According to r²SCAN+rVV10, C22H23ClN2O3 (space group P1, No. 1) has a shear modulus of 6.5 GPa, a Young's modulus of 16.7 GPa, a Poisson ratio of 0.28, a density of 1.48 g/cm³, a hydrostatic bulk modulus of 12.2 GPa and a universal anisotropy index of 2.9.

According to r2SCAN, LaIr2GaP (space group P4/nmm, No. 129) has a shear modulus of 54.1 GPa, a Young's modulus of 147 GPa, a Poisson ratio of 0.36, a density of 11.7 g/cm³, a hydrostatic bulk modulus of 171 GPa and a universal anisotropy index of 1.4.

According to r²SCAN+rVV10, CuAsO4 (space group C2/m, No. 12) has a shear modulus of 39.7 GPa, a Young's modulus of 95.1 GPa, a Poisson ratio of 0.20, a density of 4.81 g/cm³, a hydrostatic bulk modulus of 23.6 GPa and a universal anisotropy index of 24.

At the r2SCAN level, Sc4HfPt5 (space group P4/mmm, No. 123) shows a shear modulus of 42.8 GPa, a Young's modulus of 117 GPa, a Poisson ratio of 0.37, a density of 12.4 g/cm³, a hydrostatic bulk modulus of 146 GPa and a universal anisotropy index of 0.29.

According to r2SCAN, MgMnVS4 (space group Imm2, No. 44) has a shear modulus of 24.2 GPa, a Young's modulus of 65.8 GPa, a Poisson ratio of 0.36, a density of 3.20 g/cm³, a hydrostatic bulk modulus of 78.5 GPa and a universal anisotropy index of 2.4.

According to r2SCAN, FeNi7 (space group Fm-3m) has a shear modulus of 103 GPa, a Young's modulus of 267 GPa, a Poisson ratio of 0.29, a density of 9.07 g/cm³, a hydrostatic bulk modulus of 215 GPa and a universal anisotropy index of 0.83.

According to r2SCAN, Mg12ZnGa3 (space group P4/mmm, No. 123) has a shear modulus of 25.9 GPa, a Young's modulus of 65.7 GPa, a Poisson ratio of 0.27, a density of 2.94 g/cm³, a hydrostatic bulk modulus of 47.1 GPa and a universal anisotropy index of 0.24.

At the r²SCAN+rVV10 level, ordered La4Sb2.5As0.5 (space group I-4, No. 82) shows a shear modulus of 30.0 GPa, a Young's modulus of 77.1 GPa, a Poisson ratio of 0.29, a density of 6.75 g/cm³, a hydrostatic bulk modulus of 60.1 GPa and a universal anisotropy index of 0.31.

According to r²SCAN+rVV10, C10H18N8O14U (space group P-1, No. 2) has a shear modulus of 5.0 GPa, a Young's modulus of 13.5 GPa, a Poisson ratio of 0.34, a density of 2.32 g/cm³, a hydrostatic bulk modulus of 13.8 GPa and a universal anisotropy index of 1.7.

At the r2SCAN level, Y2MnIr3 (space group P63/mmc, No. 194) shows a shear modulus of 62.4 GPa, a Young's modulus of 167 GPa, a Poisson ratio of 0.33, a density of 12.6 g/cm³, a hydrostatic bulk modulus of 168 GPa and a universal anisotropy index of 0.92.

According to r²SCAN+rVV10, Au2InGa2 (space group P63/mmc, No. 194) has a shear modulus of 24 GPa and a Young's modulus of 65 GPa.

At the r2SCAN level, CrGa4 (space group Im-3m, No. 229) shows a shear modulus of 73.9 GPa, a Young's modulus of 178 GPa, a Poisson ratio of 0.21, a density of 6.26 g/cm³, a hydrostatic bulk modulus of 101 GPa and a universal anisotropy index of 0.05.